At the DFT-r2SCAN level, Ir<sub>5</sub>CoTi<sub>6</sub> (Cmmm, No. 65) shows a net moment of 0.00 μB/formula unit.

According to DFT-PBE, Ag<sub>3</sub>Fe<sub>3</sub>Se<sub>4</sub> (Cm, No. 8) (remark: another spin order may be lower) has a magnetic moment of 10.00 μB per formula unit.

According to r²SCAN+U+rVV10, MoCu<sub>2</sub>KBr<sub>8</sub> (P-1, No. 2) has a net magnetic moment of 0.00 μB/formula unit.

At the r²SCAN+rVV10 level, chalcopyrite SnZnN<sub>2</sub> shows a total magnetic moment per formula unit of 0.00 μB.

At the DFT-PBEsol level, NiPt<sub>2</sub>Co (P4/mmm, No. 123) shows a net magnetisation of 3.18 μB per formula unit.

At the r²SCAN+U level, FeNa<sub>2</sub>KO<sub>3</sub> (Pnma, No. 62) shows a M<sub>tot</sub> per f.u. of 0.00 Bohr magnetons.

According to DFT-r2SCAN, CuPt<sub>2</sub>NiFe<sub>2</sub> (Fdd2, No. 43) has a net moment of 7.60 μB/formula unit.

According to PW91, PdCo<sub>3</sub> (P-6m2, No. 187) has a total spin moment of 5.51 μB/formula unit.

At the DFT-r2SCAN level, RhMn<sub>2</sub> (I4/mmm, No. 139) shows a total spin moment of 0.00 μB per formula unit.

According to r²SCAN+D4, Nb9C3P5SBr (P3m1) has a total magnetic moment of 0.00 μB per formula unit.

At the DFT-r2SCAN level, Zr2V2S7Se (Cm) (remark: another spin order may be lower) shows a net magnetic moment of 2.01 μB per formula unit.

At the r²SCAN+rVV10 level, AlCH (P4/nmm, No. 129) shows a total spin moment per formula unit of 0.00 μB.

According to DFT-r2SCAN, ZnCo<sub>4</sub> (I4/m, No. 87) has a magnetic moment of 6.95 μB per formula unit.

According to r²SCAN+rVV10, CrSCl (P2/c) has a net magnetic moment of 0.00 μB/formula unit.

According to DFT-r2SCAN, ScTeI<sub>7</sub> (P-1, No. 2) has a net moment per formula unit of 0.00 μB.

According to DFT-r2SCAN, Pt<sub>4</sub>CsSiTe<sub>2</sub> (P4/mmm, No. 123) has a magnetic moment of 0.00 μB/formula unit.